Task: estimate the DFT (r2SCAN) result for CrInLa3S7 in P1 (temperature: 300 K).
Answer: κ_L 0.69 W m⁻¹ K⁻¹, isotopically pure lattice thermal conductivity 0.69 W m⁻¹ K⁻¹, lattice thermal conductivity at a grain size of 100 nm 0.59 W m⁻¹ K⁻¹, lattice heat diffusivity 0.43 mm²/s, ρc_v 1.61 MJ/(m³ K) and C_v-weighted anharmonic phonon linewidth as % of frequency 4.1

Task: estimate the DFT (r2SCAN) result for a neutral missing Pd atom (v_Pd) in Zn5PdSc2 in P21/m (32 atoms per supercell).
Answer: DOS within ~0.4 eV of E_F 0.421 states/eV per atom

Q: What does hybrid DFT (HSE06) give for PtK2 in Fm-3m?
A: The calculated smallest direct band-gap energy E_g,dir is 2.32 eV, the calculated band gap including spin-orbit coupling is 1.80 eV and the calculated smallest direct gap including spin–orbit coupling (SOC) is 1.87 eV.

Task: estimate the MACE-MPA-0 (machine-learned potential) result for AlGa3Sb3As in Pm.
Answer: frequency of the lowest Γ-point optical mode (negative values denote imaginary frequencies) 46.43 1/cm

Task: estimate the DFT (r2SCAN) result for Al4NiGd in Cmcm.
Answer: modulus of rigidity (G) 66.0 GPa, Young modulus 162 GPa, Poisson's coefficient ν 0.22, ρ 5.22 g/cm3, bulk modulus −V(∂P/∂V) 97.0 GPa and universal anisotropy factor A_U 0.28

Task: estimate the DFT (r2SCAN) result for IrLa2NaO6 in P21/c.
Answer: lanthanum 5d occupation number per atom 1.1, band center ε_5d − E_VBM of occupied La states -3.75 eV, lanthanum 4f occupation number per atom 0.2, band center ε_4f − E_VBM of occupied La states -2.74 eV, iridium 5d occupation number per atom 6.3 and band center ε_5d − E_VBM of occupied Ir states -4.47 eV

Task: estimate the SevenNet-l3i5+D3(BJ) (machine-learned potential) result for CdTe2O5 in C2/c.
Answer: heat of formation -1.1 eV atom⁻¹

Task: estimate the DFT (r2SCAN) result for Ga7Pt4Y3 in C2/m.
Answer: unscreened Drude plasma energy 3.74 eV, unscreened plasma energy (minimum over polarisation directions) 2.67 eV, lowest-energy plasmon 14.69 eV, plasmonic figure of merit −ε′/ε″ at 633 nm 0.35, fraction of incident sunlight absorbed by an opaque specimen 36 % and daylight transmission at 10 nm thickness 24 %

Task: estimate the DFT (r2SCAN) result for Ag4BaF12 in Im-3m.
Answer: calculated bandgap energy 0.0 eV

Task: estimate the r2SCAN with hybrid band edges result for a film of a-B0.7La0.3O1.5 on 4H-SiC (remark: a learned potential made the glass).
Answer: VBO (barrier for holes from 4H-SiC into B0.7La0.3O1.5) 2.263 eV

Q: What does r2SCAN+U give for MoSrF5 in C2/c?
A: The compression modulus is 67 GPa.

Task: estimate the hybrid DFT (HSE06) result for MnLiCl4 in P-1.
Answer: calculated smallest direct band-gap energy E_g,dir 2.46 eV